First-principles data

Calculations on monoclinic Ga2S3 in Cc with GGA-PBEsol yield a lowest optical phonon at the zone centre (negative if imaginary) of 67.88 cm⁻¹, a mean electronic relative permittivity of 6.292 and a long-wavelength refractive index (mean over directions) of 2.508. As measured, Ga2S3 (γ, F-43m) has an electronic permittivity of 5.8 (298 K, infrared reflectivity).
Calculations on Eu4N2HBr in R-3m with r²SCAN yield a unscreened plasma energy of free electrons of 0.96 eV, a least unscreened plasma energy over polarisations of 0.39 eV, a lowest plasmon of 11.96 eV, a sunlight absorbed by an opaque piece of 76 %, a daylight through a 10 nm film of 77 % and a width of hyperbolic range of 0.00 eV.
With r²SCAN, we obtain for Au2P7 in C2/m a bulk modulus of 70 GPa.
Calculations on Zr2Ni5Ir in Pbam with r²SCAN yield a nearest neighbours (Zr–Ni) of 2.62 Å, a nearest neighbours (Ni–Ni) of 2.64 Å and a nearest neighbours (Ni–Ir) of 2.66 Å.
With r²SCAN+D3(BJ), we obtain for monoclinic ordered W<sub>0.75</sub>Mo<sub>0.25</sub>SO in No. 6 (-2% uniaxial strain along [100]) an energy relative to the unstrained cell of 6.276 meV/atom and a uniaxial stress, positive in tension of -6.919 GPa.
Calculations on AgAuP3 in C2/m with r²SCAN yield an electrons per atom (filled shells, Ag 4d) of 9.8, a band centre from the valence band top (filled shells, Ag 4d) of -4.62 eV, an electrons per atom (filled shells, Au 5d) of 9.6, a band centre from the valence band top (filled shells, Au 5d) of -4.30 eV, an electrons per atom (filled shells, P 3p) of 3.5 and a band centre from the valence band top (filled shells, P 3p) of -4.63 eV.
With PBEsol+U, we obtain for cubic spinel cadmium dichromium tetraoxide (remark: of the electrons alone, at long wavelengths, on the crystal relaxed again in that) a refractive index of 2.32.
With r²SCAN, we obtain for cubic Laves phase Pt<sub>2</sub>Gd a theoretical band gap of 0.00 eV.
With r²SCAN+rVV10, we obtain for tetragonal CuEuRb<sub>2</sub>Cl<sub>6</sub> in No. 139 a nearest neighbours (Cu–Cl) of 2.37 Å, a nearest neighbours (Eu–Cl) of 2.71 Å and a nearest neighbours (Rb–Cl) of 3.59 Å.
With r²SCAN, we obtain for orthorhombic AlSrSiN<sub>3</sub> in No. 26 a magnetic moment of 0.00 μB/atom.
With r²SCAN, we obtain for rhombohedral Pt<sub>8</sub>RhY<sub>3</sub> in No. 160 a states at the Fermi level of 0.76 per eV per atom.
With r²SCAN, we obtain for monoclinic In<sub>7</sub>Ir<sub>4</sub>Ca<sub>3</sub> in No. 12 an absorption of a small sphere in water (400 to 700 nm) of 21 μm²/μm³ and an absorption of a small sphere in water (700 to 1350 nm) of 5.0 μm²/μm³.
Calculations on orthorhombic BiMgCa<sub>2</sub>As in No. 36 with GGA-PBEsol yield a lowest optical phonon at the zone centre (negative if imaginary) of 49.20 cm⁻¹.
With r²SCAN+rVV10, we obtain for NiAs-type MgTe in P63/mmc a density of 4.85 g/cm³, an energy above competing phases of 23 meV/atom and a cohesive energy of 3.17 eV/atom. As measured, MgTe (phase not stated) has a cohesive energy of 571 kJ/mol (heats of formation). As measured, MgTe (wurtzite, P63mc) has a density of 3.86 g/cm³ (calculated density).
With r²SCAN+rVV10 with HSE06 band edges, we obtain for Zn vacancy in Zn2SnSe4 in I-4 (site 2a at 0 0 0) (remark: further charges may be stable) a zero phonon line (electron capture at charge -1) of 0.84 eV, a relaxation energy (electron capture at charge -1) of 0.30 eV, a mean phonon energy (electron capture at charge -1) of 19 meV, a lower bound on the Huang Rhys factor (electron capture at charge -1) of 15.8, a classical barrier to nonradiative capture (electron capture at charge -1) of 0.25 eV and an emission peak if radiative (electron capture at charge -1) of 0.54 eV.
Calculations on rhombohedral Au<sub>2</sub>Pd<sub>6</sub>BP in No. 148 with r²SCAN yield a mean Bader basin volume (Pd) of 15.6 Å³, a mean Bader basin volume (Au) of 19.3 Å³, a mean Bader basin volume (B) of 6.1 Å³ and a mean Bader basin volume (P) of 12.8 Å³.
Calculations on orthorhombic SnCa<sub>3</sub>H<sub>2</sub> in No. 63 with GW (G₀W₀@r²SCAN) yield a theoretical band gap of 0.87 eV.
Calculations on tetragonal Zn<sub>2</sub>Y<sub>3</sub> in No. 123 with r²SCAN yield a mean Bader basin volume (Y) of 22.0 Å³ and a mean Bader basin volume (Zn) of 28.4 Å³.
Calculations on rhombohedral OsLi<sub>2</sub>Cl<sub>6</sub> in No. 148 with rVV10 yield a volume of 20.9 Å³/atom.
With r²SCAN, we obtain for orthorhombic ZnAgBaO<sub>3</sub> in No. 25 a magnetic moment of 0.00 μB/atom.
With GGA-PBEsol, we obtain for Cs2HfF6 in P-3m1 a lowest optical phonon at the zone centre (negative if imaginary) of 52.41 cm⁻¹.
Calculations on trigonal ordered RbSnSb<sub>0.5</sub>As<sub>0.5</sub> in No. 156 with r²SCAN with spin–orbit coupling yield a valence spin splitting of 85 meV, a conduction spin splitting of 41 meV and a conduction spin splitting coefficient α of 0.89 eV Å.
With r²SCAN, we obtain for HfTi4Ru in C2/m a quadrupole coupling size (Ru) of 53.7 MHz and a highest NQR line (Ru) of 14.6 MHz.
With r²SCAN and r²SCAN+rVV10, we obtain for SiTe in Cmc21 a refractive indices for light polarised (along a) of 3.457, a refractive indices for light polarised (along b) of 2.993 and a refractive indices for light polarised (along c) of 3.332.